Computed values

formula & space group & functional & remark & result \\
\hline
HfMn3Fe3SiGe5 & P2 & r2SCAN meta-GGA & another spin order may be lower & magnetic moment per formula unit 12.80 μB \\
TaFeCo2 & P4/mmm & r2SCAN meta-GGA & - & total magnetic moment per formula unit 6.6 μB \\
V2GeAs3 & C2/m & r2SCAN meta-GGA & the magnetic order is undecided & net magnetic moment 0.00 μB/formula unit \\
NaLiSi2O5·2H2O & #15 & r2SCAN meta-GGA & - & magnetic moment 0.00 μB/formula unit \\
vacancy-ordered double perovskite Rb2PtI6 & - & HSEsol & - & total magnetic moment 0.00 μB per formula unit \\
γ-Si3N4 & - & r2SCAN meta-GGA & - & total spin moment per formula unit 0.00 μB \\
Lu2Ni3Si & #194 & r2SCAN meta-GGA & - & total magnetic moment 0.00 μB/formula unit \\
UAuP2 & #139 & PBEsol+SOC & doubtful & total spin moment per formula unit 0.04 μB \\